Computed values

C<sub>12</sub>H<sub>6</sub>N<sub>4</sub>O<sub>2</sub>Zn (Pc) by r2SCAN+rVV10 => Pugh ratio (K/G) 2.50, longitudinal wave velocity 4.41 km/s, transverse wave speed c<sub>T</sub> 2.25 km/s, Debye velocity 2.52 km/s, Debye temp. 344 K, minimum lattice thermal conductivity κ<sub>min</sub> 1.0 W/m·K
Ca<sub>5</sub>Pd<sub>2</sub>Sb (I4/mcm) by r²SCAN (remark: metallic, and in good metals electrons carry most of the heat) => Pugh ratio (K/G) 2.05, longitudinal wave velocity 4.07 km/s, transverse wave speed c<sub>T</sub> 2.21 km/s, Debye velocity 2.47 km/s, Debye temp. 242 K, minimum lattice thermal conductivity κ<sub>min</sub> 0.51 W/m·K
Hf<sub>3</sub>NiPdAuAl<sub>3</sub> (P-6) by r²SCAN (remark: metallic, and in good metals electrons carry most of the heat) => Pugh ratio (K/G) 2.52, longitudinal wave velocity 4.72 km/s, transverse wave speed c<sub>T</sub> 2.40 km/s, Debye velocity 2.69 km/s, Debye temp. 311 K, minimum lattice thermal conductivity κ<sub>min</sub> 0.80 W/m·K
ordered Hf<sub>1.5</sub>Zr<sub>0.5</sub>N (P-3m1) by r²SCAN (remark: metallic, and in good metals electrons carry most of the heat) => Pugh ratio (K/G) 1.78, longitudinal wave velocity 5.21 km/s, transverse wave speed c<sub>T</sub> 2.95 km/s, Debye velocity 3.28 km/s, Debye temp. 390 K, minimum lattice thermal conductivity κ<sub>min</sub> 0.99 W/m·K
V<sub>4</sub>OF<sub>11</sub> (P1) by r2SCAN+U => Pugh ratio (K/G) 0.73, longitudinal wave velocity 4.83 km/s, transverse wave speed c<sub>T</sub> 3.36 km/s, Debye velocity 3.66 km/s, Debye temp. 469 K, minimum lattice thermal conductivity κ<sub>min</sub> 1.2 W/m·K
ordered AgTe<sub>0.5</sub>S<sub>1.5</sub> (Cc) by r²SCAN => Pugh ratio (K/G) 2.54, longitudinal wave velocity 2.96 km/s, transverse wave speed c<sub>T</sub> 1.50 km/s, Debye velocity 1.68 km/s, Debye temp. 175 K, minimum lattice thermal conductivity κ<sub>min</sub> 0.40 W/m·K
CaFe<sub>5</sub>As<sub>3</sub> (P2<sub>1</sub>/m) by r²SCAN (remark: metallic, and in good metals electrons carry most of the heat) => Pugh ratio (K/G) 1.86, longitudinal wave velocity 5.19 km/s, transverse wave speed c<sub>T</sub> 2.91 km/s, Debye velocity 3.24 km/s, Debye temp. 389 K, minimum lattice thermal conductivity κ<sub>min</sub> 1.0 W/m·K
Ba<sub>2</sub>RhCuN (P4/mmm) by r2SCAN+rVV10 (remark: metallic, and in good metals electrons carry most of the heat) => Pugh ratio (K/G) 2.15, longitudinal wave velocity 4.07 km/s, transverse wave speed c<sub>T</sub> 2.18 km/s, Debye velocity 2.44 km/s, Debye temp. 251 K, minimum lattice thermal conductivity κ<sub>min</sub> 0.56 W/m·K
La<sub>2</sub>YPd<sub>9</sub> (P4/mmm) by r²SCAN (remark: metallic, and in good metals electrons carry most of the heat) => Pugh ratio (K/G) 2.48, longitudinal wave velocity 4.34 km/s, transverse wave speed c<sub>T</sub> 2.22 km/s, Debye velocity 2.49 km/s, Debye temp. 282 K, minimum lattice thermal conductivity κ<sub>min</sub> 0.71 W/m·K
InSn<sub>3</sub>Te<sub>4</sub> (P4/mmm) by r2SCAN+rVV10 (remark: metallic, and in good metals electrons carry most of the heat) => Pugh ratio (K/G) 1.89, longitudinal wave velocity 3.49 km/s, transverse wave speed c<sub>T</sub> 1.94 km/s, Debye velocity 2.16 km/s, Debye temp. 205 K, minimum lattice thermal conductivity κ<sub>min</sub> 0.41 W/m·K
Sr<sub>2</sub>MgCu<sub>3</sub>Ge<sub>4</sub> (P-4m2) by r²SCAN (remark: metallic, and in good metals electrons carry most of the heat) => Pugh ratio (K/G) 1.83, longitudinal wave velocity 4.59 km/s, transverse wave speed c<sub>T</sub> 2.58 km/s, Debye velocity 2.87 km/s, Debye temp. 318 K, minimum lattice thermal conductivity κ<sub>min</sub> 0.75 W/m·K
Zr4NiRu (I422) by r²SCAN (remark: metallic, and in good metals electrons carry most of the heat) => Pugh ratio (K/G) 5.69, longitudinal wave velocity 4.42 km/s, transverse wave speed c<sub>T</sub> 1.67 km/s, Debye velocity 1.89 km/s, Debye temp. 210 K, minimum lattice thermal conductivity κ<sub>min</sub> 0.60 W/m·K